Computed values

| Crystal | Space group | Method | Result |
|---|---|---|---|
| Cs2BaSrI6 | P21/c | r2SCAN+rVV10 | volume of the conventional unit cell 970.0 Å³; number of atoms in the cell 20 |
| SrZnO2 | P3121 | PBEsol | volume of the conventional unit cell (12 atoms) 179.7 Å³; volume per atom 14.97 Å³ |
| Sc3FeC4 | Immm, orthorhombic | r²SCAN | volume of the conventional unit cell 179.4 Å³; number of formula units Z 2 |
| PaI2Br2 | Cmmm, orthorhombic | r2SCAN+rVV10 | volume of the conventional unit cell (10 atoms) 398.3 Å³ |
| MgHgIn | I4mm, tetragonal | r²SCAN | volume of the conventional unit cell 138.7 Å³; number of formula units Z 2 |
| PdPtSeTe | Pmm2 | LDA | volume of the conventional unit cell 93.58 Å³; number of atoms in the cell 4; volume per atom 23.39 Å³ |
| SrPbCu2Sb2 | P-3m1, trigonal | BEEF-vdW | volume of the conventional unit cell 159.1 Å³; number of formula units Z 1 |
| Nb4Ir3Rh | Pmmm, orthorhombic | PET-OMat-S (machine-learned potential) | volume of the conventional unit cell (Z = 1) 129.2 Å³; volume per atom 16.15 Å³ |
| RbKNaP | P63mc | PBEsol | volume of the conventional unit cell (8 atoms) 251.5 Å³; volume per atom 31.44 Å³ |
| Pb2UO5 | Pbcn, orthorhombic | HSE06+D3 | volume of the conventional unit cell (Z = 4) 556.5 Å³ |
| LaYNi8Ge2 | Immm | MACE-MPA-0 (machine-learned potential) | volume of the conventional unit cell (Z = 2) 347.3 Å³ |
| SnS | F-43m, cubic | RPBE | volume of the conventional unit cell 289.8 Å³; number of formula units Z 4; volume per atom 36.22 Å³ |
| CsRbK2Se2 | P4mm | r2SCAN+D3(BJ) | volume of the conventional unit cell 225.8 Å³; number of formula units Z 1 |
| SnC | P3m1 | PBE | volume of the conventional unit cell 164.4 Å³; number of formula units Z 5 |
| SrPdCl6 | R-3m, rhombohedral | PET-OMat-S+D3(BJ) (machine-learned potential) | volume of the conventional unit cell (hexagonal axes) 598.7 Å³; number of formula units Z 3; volume per atom 24.95 Å³ |
| UB4 | P4/mbm, tetragonal | LDA | volume of the conventional unit cell 187.0 Å³; number of atoms in the cell 20 |
| Ag2(AsF6)F | Fd-3m, cubic | r2SCAN+rVV10 | volume of the conventional unit cell 1074 Å³; number of formula units Z 8 |
| AgTaO3 | R-3c, rhombohedral | PBEsol | volume of the conventional unit cell (hexagonal axes) 359.2 Å³; number of formula units Z 6; volume per atom 11.97 Å³ |
| BaCuSF | P4/nmm, tetragonal | r2SCANh | volume of the conventional unit cell 151.9 Å³; number of atoms in the cell 8 |
| ZrRuIrRh | Pmmm, orthorhombic | PBEsol | volume of the conventional unit cell 60.07 Å³; number of atoms in the cell 4; volume per atom 15.02 Å³ |
| ScAlSe3 | R3m | rev-vdW-DF2 | volume of the conventional unit cell (hexagonal axes, 15 atoms) 364.9 Å³ |
| Rb2LaBiTe4 | P2/m | r2SCAN+D4 | volume of the conventional unit cell (8 atoms) 319.0 Å³ |
| Pa3Hg | P4/mmm, tetragonal | r²SCAN | volume of the conventional unit cell (4 atoms) 96.88 Å³; volume per atom 24.22 Å³ |
| HfTiC2 | C2/m, monoclinic | PBEsol | volume of the conventional unit cell 177.9 Å³; number of atoms in the cell 16; volume per atom 11.12 Å³ |
| Pd3Tl2Te2 | R-3m | r²SCAN | volume of the conventional unit cell (hexagonal axes, 21 atoms) 492.7 Å³; volume per atom 23.46 Å³ |
| Sr3BaHF7 | Amm2, orthorhombic | PBEsol | volume of the conventional unit cell 403.8 Å³; number of formula units Z 2 |
| MnCo2Ge | Fm-3m, cubic | HSE06 | volume of the conventional unit cell 187.3 Å³; number of atoms in the cell 16 |
| BaAg5Cd | I-4m2, tetragonal | r²SCAN | volume of the conventional unit cell 305.6 Å³; number of formula units Z 2 |
| FeB-type LaSi | - | PBEsol | volume of the conventional unit cell (8 atoms) 198.0 Å³ |
| PtGe2 | Fm-3m | r²SCAN | volume of the conventional unit cell 217.8 Å³; number of formula units Z 4; volume per atom 18.15 Å³ |
| Na3MnOS3 | Cmc21 | r²SCAN | volume of the conventional unit cell 661.1 Å³; number of formula units Z 4 |
| AtCl3 | Cmc21, orthorhombic | r2SCAN+rVV10 | volume of the conventional unit cell 490.4 Å³; number of formula units Z 4 |